formula & space group & method & result \\
\hline
BaPdAuIn & R3m & DFT-r2SCAN & free-carrier plasma energy without interband screening 5.07 eV; lowest bare plasma energy over all polarisations 2.52 eV; lowest plasmon excitation energy 7.97 eV; localized surface plasmon resonance quality factor −ε1/ε2 at 633 nm 0.90; αs (opaque sample) 38 %; luminous transmittance T_lum for a 10 nm thin film 53 % \\
NaLiSn2S4 & Fmm2 & DFT-r2SCAN & free-carrier plasma energy without interband screening 3.50 eV; lowest bare plasma energy over all polarisations 1.59 eV; lowest plasmon excitation energy 2.57 eV; width Δ(ħω) of the transparency band above the plasmon 0.00 eV; αs (opaque sample) 65 % \\
IrPd2Bi4 & C2/m & DFT-r2SCAN & free-carrier plasma energy without interband screening 4.56 eV; lowest bare plasma energy over all polarisations 3.62 eV; lowest plasmon excitation energy 15.73 eV; localized surface plasmon resonance quality factor −ε1/ε2 at 633 nm 0.40; αs (opaque sample) 34 %; luminous transmittance T_lum for a 10 nm thin film 22 % \\
Ti5O & C2/c & DFT-r2SCAN & free-carrier plasma energy without interband screening 2.03 eV; lowest bare plasma energy over all polarisations 1.58 eV; lowest plasmon excitation energy 9.14 eV; αs (opaque sample) 43 %; luminous transmittance T_lum for a 10 nm thin film 18 %; width of the photon-energy range with hyperbolic dispersion 0.00 eV \\
Ni2RhPtSi2 & P4mm & DFT-r2SCAN & free-carrier plasma energy without interband screening 3.78 eV; lowest bare plasma energy over all polarisations 3.63 eV; lowest plasmon excitation energy 20.38 eV; αs (opaque sample) 50 %; luminous transmittance T_lum for a 10 nm thin film 22 %; width of the photon-energy range with hyperbolic dispersion 0.00 eV \\
YZrAg & Cmcm & DFT-r2SCAN & free-carrier plasma energy without interband screening 3.03 eV; lowest bare plasma energy over all polarisations 2.21 eV; lowest plasmon excitation energy 12.72 eV; localized surface plasmon resonance quality factor −ε1/ε2 at 633 nm 0.17; αs (opaque sample) 41 %; luminous transmittance T_lum for a 10 nm thin film 26 % \\
Y4RuGe8 & Pmm2 & DFT-r2SCAN & free-carrier plasma energy without interband screening 3.63 eV; lowest bare plasma energy over all polarisations 1.68 eV; lowest plasmon excitation energy 16.05 eV; localized surface plasmon resonance quality factor −ε1/ε2 at 633 nm 0.03; αs (opaque sample) 43 %; luminous transmittance T_lum for a 10 nm thin film 32 % \\
Ba2Mg6Ag3 & P-62m & DFT-r2SCAN & free-carrier plasma energy without interband screening 3.93 eV; lowest bare plasma energy over all polarisations 3.49 eV; lowest plasmon excitation energy 8.03 eV; localized surface plasmon resonance quality factor −ε1/ε2 at 633 nm 1.4; αs (opaque sample) 24 %; luminous transmittance T_lum for a 10 nm thin film 37 % \\
Sr2PtAgZn6 & C2/m & DFT-r2SCAN & free-carrier plasma energy without interband screening 4.09 eV; lowest bare plasma energy over all polarisations 3.34 eV; lowest plasmon excitation energy 10.39 eV; localized surface plasmon resonance quality factor −ε1/ε2 at 633 nm 0.84; αs (opaque sample) 29 %; luminous transmittance T_lum for a 10 nm thin film 34 % \\
AlB2-type BaGa2 & - & DFT-r2SCAN & free-carrier plasma energy without interband screening 2.94 eV; lowest bare plasma energy over all polarisations 1.74 eV; lowest plasmon excitation energy 1.99 eV; width Δ(ħω) of the transparency band above the plasmon 0.00 eV; αs (opaque sample) 53 %; luminous transmittance T_lum for a 10 nm thin film 51 % \\
Ba2Pt6SiAs & R-3m & DFT-r2SCAN & free-carrier plasma energy without interband screening 3.54 eV; lowest bare plasma energy over all polarisations 2.19 eV; lowest plasmon excitation energy 11.15 eV; αs (opaque sample) 48 %; luminous transmittance T_lum for a 10 nm thin film 29 %; width of the photon-energy range with hyperbolic dispersion 0.00 eV \\
Zr3NiIr2In2Al & Amm2 & DFT-r2SCAN & free-carrier plasma energy without interband screening 2.69 eV; lowest bare plasma energy over all polarisations 1.24 eV; lowest plasmon excitation energy 15.15 eV; αs (opaque sample) 45 %; luminous transmittance T_lum for a 10 nm thin film 19 %; width of the photon-energy range with hyperbolic dispersion 0.23 eV \\
SrCaPd2As2 & P-3m1 & DFT-r2SCAN & free-carrier plasma energy without interband screening 4.79 eV; lowest bare plasma energy over all polarisations 1.19 eV; lowest plasmon excitation energy 3.42 eV; width Δ(ħω) of the transparency band above the plasmon 0.00 eV; αs (opaque sample) 49 %; luminous transmittance T_lum for a 10 nm thin film 44 % \\
SrAg2Sb2 & P4/nmm & r2SCAN+rVV10 & free-carrier plasma energy without interband screening 4.39 eV; lowest bare plasma energy over all polarisations 1.48 eV; lowest plasmon excitation energy 1.79 eV; width Δ(ħω) of the transparency band above the plasmon 0.00 eV; αs (opaque sample) 49 % \\
Sc6Co7Al16 & Fm-3m & DFT-r2SCAN & free-carrier plasma energy without interband screening 2.12 eV; lowest plasmon excitation energy 16.82 eV; αs (opaque sample) 47 %; luminous transmittance T_lum for a 10 nm thin film 26 %; interband ε2 averaged over 800–2500 nm 40 \\
NbAlB4 & P6/mmm & DFT-r2SCAN & free-carrier plasma energy without interband screening 4.70 eV; lowest bare plasma energy over all polarisations 4.06 eV; αs (opaque sample) 45 %; luminous transmittance T_lum for a 10 nm thin film 20 %; width of the photon-energy range with hyperbolic dispersion 0.00 eV; interband ε2 averaged over 800–2500 nm 24 \\